Calculated properties

At the HISS level, Co2SbAsS2 in P2_1 shows a unit cell volume of 183.5 Å³, a number of formula units Z of 2 and a volume per atom of 15.29 Å³. According to PET-MAD-S 1.6 (machine-learned potential), Tl8Ga in C2/m has a unit cell volume of 528.4 Å³ and a number of formula units Z of 2. At the LC-ωPBE level, SnMg5Se4Te2 in P3m1 shows a unit cell volume (12 atoms) of 354.9 Å³. According to BEEF-vdW, InBiSb2Se2Te4 in Pm has a unit cell volume of 332.6 Å³, a number of atoms in the cell of 10 and a volume per atom of 33.26 Å³. According to HISS, BaIr2Cu in R3m has a unit cell volume (hexagonal axes) of 268.4 Å³, a number of atoms in the cell of 12 and a volume per atom of 22.37 Å³. According to DFT-r2SCAN, Sr3HfZr2O9 in P4/mmm has a unit cell volume of 212.2 Å³ and a number of formula units Z of 1. At the DFT-PBE level, LaTaTe in P4/nmm shows a unit cell volume (6 atoms) of 177.7 Å³ and a volume per atom of 29.62 Å³. At the PET-MAD-S 1.6 (machine-learned potential) level, Y5TiZn6 in Immm shows a unit cell volume of 512.0 Å³ and a number of atoms in the cell of 24. According to DFT-r2SCAN, VFe4Ni15 in P4/mmm has a unit cell volume (Z = 1) of 217.2 Å³ and a volume per atom of 10.86 Å³. According to DFT-r2SCAN, Cr in Pm-3n has a unit cell volume of 91.68 Å³, a number of atoms in the cell of 8 and a volume per atom of 11.46 Å³. According to DFT (LDA), Sc3S2 in R-3m has a unit cell volume (hexagonal axes, 15 atoms) of 275.5 Å³. At the DFT (LDA) level, IrPd3 in P2_1/m shows a unit cell volume (Z = 2) of 111.8 Å³ and a volume per atom of 13.98 Å³. At the r²SCAN+U level, CuCrF6 in R-3 shows a unit cell volume (hexagonal axes, Z = 3) of 265.4 Å³ and a volume per atom of 11.06 Å³. According to r²SCAN+rVV10, TaCO4 in R-3m has a unit cell volume (hexagonal axes) of 1593 Å³, a number of formula units Z of 18 and a volume per atom of 14.75 Å³. At the DFT-r2SCAN level, HfNi9Sn2 in P4/mmm shows a unit cell volume of 150.6 Å³, a number of formula units Z of 1 and a volume per atom of 12.55 Å³. At the DFT-PBEsol level, Li2Sc6Sb3Se6 in P-31m shows a unit cell volume (Z = 1) of 385.0 Å³ and a volume per atom of 22.65 Å³. According to HSE06+D3, WZ InP has a unit cell volume (Z = 2) of 99.08 Å³ and a volume per atom of 24.77 Å³. According to DFT-r2SCAN, Fe2Zn3 in I4/mmm has a unit cell volume of 130.6 Å³ and a number of formula units Z of 2. At the PBE+D3(BJ) level, ScSb3Se4Te2 in R3m shows a unit cell volume (hexagonal axes, 30 atoms) of 813.4 Å³ and a volume per atom of 27.11 Å³. At the DFT-PBE level, IrRhNiAl3 in P4mm shows a unit cell volume of 78.88 Å³ and a number of atoms in the cell of 6. At the DFT-PBEsol level, Ba2Sr2HfTiS8 in Amm2 shows a unit cell volume of 695.8 Å³ and a number of formula units Z of 2. At the DFT-PBEsol level, WPt5 in P2/m shows a unit cell volume (6 atoms) of 90.45 Å³. According to DFT-PBEsol, SrSiSb2 in P3m1 has a unit cell volume (Z = 1) of 131.6 Å³. At the DFT-PBE level, HgZn2Sn3P6 in P-4m2 shows a unit cell volume of 290.7 Å³, a number of atoms in the cell of 12 and a volume per atom of 24.22 Å³. At the HSEsol level, MgAl2Te4 in R-3m shows a unit cell volume (hexagonal axes) of 644.5 Å³, a number of atoms in the cell of 21 and a volume per atom of 30.69 Å³. At the DFT-r2SCAN level, Pd4Pt5In4 in I4/m shows a unit cell volume of 429.8 Å³ and a number of atoms in the cell of 26. According to DFT-r2SCAN, Ba8O7(O2) in P4/mbm has a unit cell volume (34 atoms) of 703.1 Å³. At the PET-OMat-S (machine-learned potential) level, Ta5WC6 in C2/m shows a unit cell volume (Z = 2) of 266.3 Å³ and a volume per atom of 11.09 Å³. According to DFT-r2SCAN, CuAl7 in Fmmm has a unit cell volume of 490.9 Å³ and a number of atoms in the cell of 32. At the PET-OMat-S (machine-learned potential) level, Sr2Ag2NiO2Se2 in I4/mmm shows a unit cell volume (18 atoms) of 334.5 Å³. According to MACE-MPA-0+D3(BJ) (machine-learned potential), Sr2TlTaO6 in Fm-3m has a unit cell volume (40 atoms) of 586.0 Å³ and a volume per atom of 14.65 Å³. At the DFT-PBEsol level, MoWGe4 in Cmmm shows a unit cell volume (12 atoms) of 178.5 Å³.